Pt₂FeNi (space group Imm2, No. 44) by PBEsol (remark: another spin order may be lower) → total magnetic moment 4.35 μB per formula unit
C₁₈H₂₈CoN₆O₁₂ (space group P1̄, No. 2) by r2SCAN+rVV10 → magnetic moment per formula unit 3.00 μB
Ge6SiO8 (space group F-43m) by r2SCAN → net magnetic moment 0.00 μB/formula unit
LaNdMn₂As₂Te₂ (space group P2₁/m, No. 11) by r2SCAN+rVV10 (remark: 4f moments left out) → magnetic moment 0.00 μB/formula unit
LaGdCo₂O₆ (space group Pmn2₁, No. 31) by r2SCAN → total magnetization per formula unit 7.0 μ_B
VCrGe₂O₈ (space group Imm2, No. 44) by WC (remark: another spin order may be lower) → total magnetic moment 3.0 μB per formula unit
Rb₂Ba₂₂Si₈O₃₉ (space group P2/m, No. 10) by r2SCAN → total spin moment per formula unit 0.00 μB
CsCrO₂ (space group Fd3̄m, No. 227) by LDA (remark: another spin order may be lower) → net magnetic moment 3.00 μB/formula unit
NbFe (space group R3̄m, No. 166) by r2SCAN → magnetic moment 0.00 μB per formula unit
Au₄P₂S₆ (space group C2, No. 5) by optB86b-vdW → net magnetic moment 0.00 μB/formula unit
Ba7Pt2Au2In (space group I4/mmm) by r2SCAN → net magnetic moment 0.00 μB per formula unit
Co3Pd4Ni3 (space group Cm) by r2SCAN (remark: another spin order may be lower) → magnetic moment 9.55 μB/formula unit
PdCo₃ (space group R3̄m, No. 166) by rSCAN → net moment 6.05 μB/formula unit
Pt2PdNi3 (space group P2/m) by r2SCAN (remark: another spin order may be lower) → total spin moment per formula unit 3.60 μB
LuCo (space group Pm3̄m, No. 221) by LDA → total magnetization per formula unit 0.00 μ_B
FeBr₃ (space group R3̄, No. 148) by r2SCAN+SOC (remark: not the ground state) → net magnetic moment 4.99 μB/formula unit
Pr₄UN₅ (space group I4/m, No. 87) by r2SCAN+rVV10 (remark: 4f moments left out) → magnetic moment 0.00 μB/formula unit
Co4CuAg (space group P4/mmm) by optB88-vdW (remark: another spin order may be lower) → total magnetization per formula unit 6.24 μ_B
Mg₂Zr (space group P6₃/mmc, No. 194) by r2SCAN → total magnetic moment 1.4 μB/formula unit
Li₂NdCuOTeS (space group Pmmn, No. 59) by r2SCAN+rVV10 (remark: 4f moments left out) → magnetic moment 0.00 μB per formula unit
TaVMn (space group Imma) by r2SCAN → magnetic moment 0.00 μB/formula unit
TiVO₃ (space group Pm3̄m, No. 221) by WC (remark: not the ground state) → total magnetic moment 3.0 μB per formula unit
PbMn₂I₆ (space group C2/m, No. 12) by optB88-vdW (remark: other calculations of this phase find no net moment) → net moment 10.00 μB/formula unit
MnBi (space group P6₃/mmc, No. 194) by PBE → magnetic moment 3.41 μB per formula unit
NiGe(BO3)2 (space group R-3) by r2SCAN+U (remark: the magnetic order is undecided) → net moment 2.0 μB/formula unit
Li₂BeGeO₄ (space group I4̄, No. 82) by r2SCAN+rVV10 → magnetic moment 0.00 μB/formula unit
Hg7Ga2H2Te9 (space group Amm2) by r2SCAN+D4 → net magnetic moment 0.00 μB per formula unit
RhNi₄Cu₄ (space group I4/mmm, No. 139) by r2SCAN+rVV10 → magnetic moment 2.95 μB per formula unit
Cs2KYBr6 (space group P42/m) by r2SCAN+rVV10 → total magnetic moment per formula unit 0.00 μB
LiLuAl₄C₄ (space group P3̄m1, No. 164) by r2SCAN → total magnetic moment 0.00 μB/formula unit
Ba₃WO₃(BO₃)₂ (space group R3m, No. 160) by r2SCAN → net moment 0.00 μB/formula unit
Mg₃Pt₆CoNi₂ (space group C2/m, No. 12) by PBEsol+SOC (remark: another spin order may be lower) → magnetic moment 3.52 μB/formula unit